Ba₃OPd (space group C2/c, #15); r2SCAN+rVV10; states at the Fermi level per eV per atom of its element (Ba 5d): 0.54; states at the Fermi level per eV per atom of its element (Pd 4d): 0.052; states at the Fermi level per eV per atom of its element (O 2p): 0.069
YPdCu2Ga4 (space group R-3m); r2SCAN; mean Bader charge (Y): 1.67 e; mean Bader charge (Pd): -0.68 e; mean Bader charge (Cu): -0.29 e; mean Bader charge (Ga): -0.10 e
CaMg3In9 (space group C2/m); r2SCAN; field gradient Vzz (Ca): 0.39 ×10²¹ V/m²; field gradient's asymmetry (Ca): 0.04; quadrupole coupling size (Ca): 0.384 MHz; highest NQR line (Ca): 0.082 MHz
GaV4S8 (space group F-43m), (111) surface, ending in V over 3 S and, on the other side, ending in Ga over S; r2SCAN; mean surface energy: 0.69 J/m²; mean tensile surface stress averaged over directions: -0.6 N/m
CrIrTe (space group Cmcm); r2SCAN+rVV10; elastic constant (C11): 174 GPa; elastic constant (C12): 20.3 GPa; elastic constant (C13): 32.2 GPa; elastic constant (C22): 44.0 GPa; elastic constant (C23): 20.5 GPa; elastic constant (C33): 200 GPa
C₁₉H₁₆N₂OS (space group P1, #1); r2SCAN+rVV10; field gradient Vzz (O): -16.4 ×10²¹ V/m²; field gradient's asymmetry (O): 0.94; quadrupole coupling size (O): 10.2 MHz; highest NQR line (O): 2.71 MHz; field gradient Vzz (S): -20.1 ×10²¹ V/m²; field gradient's asymmetry (S): 0.84
C₁₂H₈Cl₂FeO₄S₈ (space group P-1, #2); r2SCAN+rVV10; electrons per atom (filled shells, Fe 3d): 5.8; band centre from the valence band top (filled shells, Fe 3d): -5.56 eV; electrons per atom (filled shells, H 1s): 0.6; band centre from the valence band top (filled shells, H 1s): -6.50 eV; electrons per atom (filled shells, C 2p): 2.4; band centre from the valence band top (filled shells, C 2p): -6.45 eV
HgP₁₄Pb (space group Pnma, #62), Se_P defect, 8d: 0.14, 0.05, 0.14; HSE06 (remark: further charges may be stable); transition level above valence band (+1/-1): 1.57 eV; transition level below conduction band (+1/-1): 0.47 eV
MnNbO₄ (space group C2/m, #12); r2SCAN+U; nearest neighbours (Nb–O): 1.76 Å; nearest neighbours (Mn–O): 1.89 Å
RbNiAsF6 (space group P3); PBEsol+DMFT; largest lasting moment of a d shell in the paramagnet: 1.933 μB; largest instantaneous moment of a d shell: 1.950 μB
Al₇Ca₃Cu₂ (space group R-3m, #166); r2SCAN; reflectance (450 nm): 60 %; reflectance (550 nm): 60 %; reflectance (633 nm): 61 %; reflectance (650 nm): 62 %
B₂Ca₂CoFe (space group P-4m2, #115); r2SCAN+rVV10; elastic constant (C11): 177 GPa; elastic constant (C12): 23.3 GPa; elastic constant (C13): 16.9 GPa; elastic constant (C33): 71.0 GPa; elastic constant (C44): 16.6 GPa; elastic constant (C66): 59.6 GPa
Ca2ZnGa6 (space group C2/m); r2SCAN; mean Bader basin volume (Ca): 14.4 Å³; mean Bader basin volume (Zn): 18.2 Å³; mean Bader basin volume (Ga): 21.6 Å³
Bi₀.₃₇₅Y₀.₆₂₅VO₄ (space group I4₁/amd, #141), random mixed crystal; r2SCAN; mixing energy: 3.1 meV/atom; interaction parameter: 0.078 eV per shared site; density: 5.03 g/cm³; volume above Vegard's law: 0.0 %
BCuS₂ (102) surface (space group I-42d, #122); r2SCAN; surface energy: 0.46 J/m²
CrVO4-type indium orthophosphate, evaluated at temperature T = 300 K; r2SCAN; median free path (heat carriers): 53 nm; median speed (heat carriers): 3.2 km/s; median lifetime (heat carriers): 16 ps